{"compound": "Al2 Ba1 Se4", "space_group": "Cccm", "method": "PET-MAD-S 1.6+D3(BJ) (machine-learned potential)", "unit cell volume [Å³]": 798.3, "number of formula units Z": 4}
{"compound": "Br1 Cl4 Li1 Pb2", "space_group": "C2/m", "method": "r²SCAN+rVV10", "unit cell volume [Å³]": 396.3, "number of atoms in the cell": 16}
{"compound": "Sc6 Si2 Sn1 Zn6", "space_group": "C2/m", "method": "DFT-LDA", "unit cell volume (30 atoms) [Å³]": 499.9}
{"compound": "Pd1 Rh2 Ti1", "space_group": "P4/mmm", "method": "r2SCAN meta-GGA", "unit cell volume [Å³]": 56.70, "number of atoms in the cell": 4}
{"compound": "F6 H3 K2 Na1", "space_group": "C2/m", "method": "r2SCAN meta-GGA", "unit cell volume [Å³]": 357.3, "number of formula units Z": 2}
{"compound": "O9 Pb3 Ti2 Zr1", "space_group": "Pm", "method": "MACE-MPA-0 (machine-learned potential)", "unit cell volume [Å³]": 222.0, "number of atoms in the cell": 15, "volume per atom [Å³]": 14.80}
{"compound": "Ge3 Sb16 Se30", "space_group": "P3m1", "method": "r²SCAN+rVV10", "unit cell volume (Z = 1) [Å³]": 1683, "volume per atom [Å³]": 34.35}
{"compound": "S8 Ti3 Zr1", "space_group": "R-3m", "method": "DFT-LDA", "unit cell volume (hexagonal axes) [Å³]": 678.4, "number of atoms in the cell": 36, "volume per atom [Å³]": 18.84}
{"compound": "Ac2 La4 O6 Te3", "space_group": "Immm", "method": "r2SCAN meta-GGA", "unit cell volume [Å³]": 696.3, "number of formula units Z": 2, "volume per atom [Å³]": 23.21}
{"compound": "Hf1 Np1 O6 Sr1", "space_group": "P-31c", "method": "r²SCAN+U", "unit cell volume (Z = 2) [Å³]": 281.2}
{"compound": "ZnSnO2", "space_group": "P4/nmm", "method": "vdW-DF-cx", "unit cell volume [Å³]": 115.2, "number of atoms in the cell": 8}
{"compound": "Sb2 Si1 Te5", "space_group": "P-1", "method": "r²SCAN+rVV10", "unit cell volume [Å³]": 2086, "number of atoms in the cell": 64}
{"compound": "double perovskite Ba2TbOsO6", "method": "r2SCAN meta-GGA", "unit cell volume [Å³]": 591.6, "number of atoms in the cell": 40, "volume per atom [Å³]": 14.79}
{"compound": "In4Ni4BiSb3", "space_group": "P-43m", "method": "AM05", "unit cell volume [Å³]": 241.4, "number of atoms in the cell": 12}
{"compound": "Ge1 O4 Si1", "space_group": "C222_1", "method": "LAK", "unit cell volume [Å³]": 343.1, "number of formula units Z": 4}
{"compound": "Ge1 O8 Si1 Sn2", "space_group": "Cmmm", "method": "rigid-ion Morse (force field)", "unit cell volume (24 atoms) [Å³]": 248.5, "volume per atom [Å³]": 10.36}
{"compound": "La6 O10", "space_group": "C2/m", "method": "r2SCAN meta-GGA", "unit cell volume [Å³]": 517.8, "number of formula units Z": 2}
{"compound": "tetragonal Mn2Sb", "space_group": "P4/nmm", "method": "SevenNet-l3i5 (machine-learned potential)", "unit cell volume [Å³]": 99.79, "number of atoms in the cell": 6}
{"compound": "Al1 As1 Si4", "space_group": "Pmn2_1", "method": "r2SCAN meta-GGA", "unit cell volume [Å³]": 506.2, "number of atoms in the cell": 24}
{"compound": "Ac1 O3 Y1", "space_group": "Pnma", "method": "r2SCAN meta-GGA", "unit cell volume [Å³]": 320.2, "number of atoms in the cell": 20, "volume per atom [Å³]": 16.01}
{"compound": "TiIrSi", "space_group": "P-6m2", "method": "HSE06 hybrid DFT", "unit cell volume (Z = 1) [Å³]": 42.51}
{"compound": "O4 Si1 Zn2", "space_group": "Fd-3m", "method": "LDA+U", "unit cell volume (Z = 8) [Å³]": 524.9, "volume per atom [Å³]": 9.374}
{"compound": "Ca2 Ge1 Pd3", "space_group": "R-3m", "method": "SCAN", "unit cell volume (hexagonal axes) [Å³]": 331.6, "number of formula units Z": 3}
{"compound": "YCu2Si2", "space_group": "I4/mmm", "method": "r²SCAN+rVV10", "unit cell volume [Å³]": 154.5, "number of atoms in the cell": 10}
{"compound": "half-Heusler MgCuSb", "space_group": "F-43m", "method": "r²SCAN+rVV10", "unit cell volume [Å³]": 234.1, "number of formula units Z": 4}
{"compound": "Ho3GeTe2", "space_group": "Fddd", "method": "r²SCAN+rVV10", "unit cell volume (Z = 16) [Å³]": 2604, "volume per atom [Å³]": 27.13}
{"compound": "Ge1 O6 Pd1 Te1", "space_group": "P-31c", "method": "r2SCAN meta-GGA", "unit cell volume [Å³]": 205.7, "number of atoms in the cell": 18}
{"compound": "Cl4 Cs2 I2 Pd1", "space_group": "I4/mmm", "method": "r2SCAN meta-GGA", "unit cell volume (Z = 2) [Å³]": 604.4}
{"compound": "Rh1 Ta5", "space_group": "P4/mmm", "method": "r²SCAN+SOC", "unit cell volume [Å³]": 103.5, "number of formula units Z": 1, "volume per atom [Å³]": 17.25}
{"compound": "Ta8Co", "space_group": "I4/mmm", "method": "r2SCAN meta-GGA", "unit cell volume [Å³]": 308.1, "number of formula units Z": 2}
{"compound": "Al1 O3 Y1", "space_group": "R-3c", "method": "PET-OMat-S (machine-learned potential)", "unit cell volume (hexagonal axes, Z = 6) [Å³]": 310.7}
{"compound": "Hg1 Se4 Zn3", "space_group": "P3m1", "method": "r2SCAN meta-GGA", "unit cell volume (8 atoms) [Å³]": 194.5}